Computed values

r2SCAN+D3(BJ)-ATM+SOC gives intermetallic TaW₂Mo [#71] a unit cell volume of 129.3 Å³ and a number of atoms in the cell of 8.
r2SCAN+rVV10 predicts that the silver zinc indium selenide AgZn₂InSe₄ [#31] has a unit cell volume of 398.1 Å³ and a number of formula units Z of 2.
DFT-LDA gives CO₂ phase III a unit cell volume of 148.3 Å³ and a number of atoms in the cell of 12.
DFT (PBE) gives intermetallic Ho₅Co₂Hg₂In₂ [#55] a cell volume V (Z = 2) of 500.5 Å³.
DFT (PBEsol) gives the vanadium tantalum niobium carbide V₃Ta₂NbC₆ [#99] a volume of the conventional unit cell (12 atoms) of 120.1 Å³.
HSE06 hybrid DFT gives Cd2ZnS2Te [Imm2] a cell volume of 318.4 Å³ and a number of atoms in the cell of 12.
r2SCAN+D3 predicts that delta-Y₂S₃ has a conventional cell volume of 706.8 Å³ and a number of formula units Z of 6.
r2SCAN+rVV10 predicts that the zinc beryllium telluride Zn₂BeTe₃ [#9] has a unit cell volume of 625.7 Å³ and a number of formula units Z of 4.
r2SCAN+D3(BJ)+SOC gives double perovskite Sr₂AlNbO₆ a cell volume V of 467.9 Å³ and a number of atoms in the cell of 40.
LAK predicts that MgHgSeTe [R3m] has a unit cell volume (hexagonal axes) of 783.9 Å³ and a number of formula units Z of 6.
rev-vdW-DF2 gives the molybdenum tantalum telluride MoTaTe₄ [#187] a conventional cell volume of 156.5 Å³, a number of atoms in the cell of 6 and a volume per atom of 26.08 Å³.
r2SCAN meta-GGA gives intermetallic CsRb₂In₆ [#74] a volume of the conventional unit cell of 1257 Å³, a number of atoms in the cell of 36 and a volume per atom of 34.91 Å³.
RPBE predicts that the hafnium titanium vanadium oxide HfTiV₂O₈ [#3] has a volume of the conventional unit cell of 147.5 Å³ and a number of atoms in the cell of 12.
r2SCAN meta-GGA gives intermetallic Mg₂ZrRh₃ [#164] a volume of the unit cell (12 atoms) of 188.5 Å³.
RPBE gives B1 LaN a conventional cell volume (Z = 4) of 152.5 Å³.
r2SCAN meta-GGA gives the palladium copper germanide Pd₄Cu₃Ge [#139] a unit cell volume (16 atoms) of 215.8 Å³.
WC predicts that the tin niobium nitride Sn₃NbN [#221] has a conventional cell volume (5 atoms) of 94.80 Å³ and a volume per atom of 18.96 Å³.
r2SCAN+U predicts that CsBa14GdNi16O32 [Pm] has a conventional cell volume of 1007 Å³ and a number of formula units Z of 1.
optB88-vdW predicts that SrGe₂Te₃ [#164] has a unit cell volume (6 atoms) of 189.3 Å³ and a volume per atom of 31.55 Å³.
r2SCAN meta-GGA predicts that InGa₄As₂Sb₃ [#160] has a cell volume (hexagonal axes) of 826.4 Å³ and a number of formula units Z of 3.
r2SCAN meta-GGA gives YSbS₃ [#62] a unit cell volume of 470.4 Å³ and a number of atoms in the cell of 20.
PET-OMAD-S+D3(BJ) (machine-learned potential) gives YPbPI₂ [#187] a unit cell volume (5 atoms) of 194.7 Å³.
r2SCAN meta-GGA predicts that intermetallic Ca₂CuIn₃ [#8] has a unit cell volume (12 atoms) of 296.4 Å³.
rev-vdW-DF2 predicts that the vanadium tin platinum sulfide VSnPtS₆ [#8] has a volume of the conventional unit cell of 354.1 Å³ and a number of formula units Z of 2.